DFT results

Calculations on Na2HgSiSe4 [I-42m, no. 121] with MACE-MPA-0 (machine-learned potential) yield a volume of the conventional unit cell of 470.0 Å³ and a number of atoms in the cell of 16. With DFT-HSE06, we obtain for SnTe (tin(II) telluride) [P6_3/mmc, no. 194] a volume of the unit cell (4 atoms) of 131.1 Å³ and a volume per atom of 32.77 Å³. With DFT-r2SCAN, we obtain for Sr7Ga4HfTa4O24 [P1, no. 1] a volume of the unit cell (Z = 1) of 501.2 Å³ and a volume per atom of 12.53 Å³. With DFT-HSE06, we obtain for DyTiO3Cl [C2/m, no. 12] a conventional cell volume (Z = 4) of 357.4 Å³ and a volume per atom of 14.89 Å³. Calculations on ZrCo2Sb [P6_3/mmc, no. 194] with r²SCAN+rVV10 yield a conventional cell volume (Z = 2) of 122.7 Å³. Calculations on Sc2Ni2Sn [P4/mbm, no. 127] with PET-OMAD-S (machine-learned potential) yield a volume of the conventional unit cell of 164.2 Å³, a number of formula units Z of 2 and a volume per atom of 16.42 Å³. With DFT-PBE, we obtain for GaAlP2 [P-4m2] a cell volume V of 83.46 Å³ and a number of formula units Z of 1. With r²SCAN+D3(BJ), we obtain for LaSbO4 (lanthanum orthoantimonate) [Pbcn, no. 60] a unit cell volume of 359.2 Å³ and a number of atoms in the cell of 24. With r²SCAN+U, we obtain for delta-AgV2O5 a volume of the conventional unit cell of 377.6 Å³ and a number of formula units Z of 4. Calculations on Mn4Ni3Al [Immm] with DFT-PBEsol (remark: doubtful) yield a unit cell volume (Z = 2) of 177.4 Å³ and a volume per atom of 11.08 Å³. With DFT-r2SCAN, we obtain for Li3NdBi2S6 [C2/m, no. 12] a conventional cell volume of 523.7 Å³ and a number of formula units Z of 2. Calculations on MgHg2Be2Se5 [I-4m2] with DFT-HSE06 yield a unit cell volume (20 atoms) of 467.2 Å³.